Simulation summary

According to r2SCAN with HSE06 band edges, a Cl substitutional on O in ScVO4 (space group No. 63) (at (0, 0.24, 0.04), Wyckoff 8f) (remark: further charges may be stable) has an unpaired electron count at charge +1 of 0.00 and an unpaired electron count at charge 0 of 1. According to r2SCAN with HSE06 band edges, an Al substitutional on Zr in ordered SrZr0.75Ti0.25O3 (space group No. 2) (Wyck. 1b, frac. coords. 0 0 0.5) (remark: further charges may be stable) has an unpaired electron count at charge +1 of 0.00, an unpaired electron count at charge 0 of 1 and an unpaired electron count at charge -1 of 0.00. At the r2SCAN with HSE06 band edges level, Cd on Ag's site in AgPO3 (space group P21/c) shows an unpaired electron count at charge +1 of 0.00, an unpaired electron count at charge 0 of 1 and an unpaired electron count at charge -1 of 0.00. According to r2SCAN with HSE06 band edges, Y on the Al site in YAlO3 (space group No. 62) (remark: further charges may be stable) has an unpaired electron count at charge +1 of 1, an unpaired electron count at charge 0 of 0.00, an unpaired electron count at charge -1 of 1 and an unpaired electron count at charge -4 of 0.00.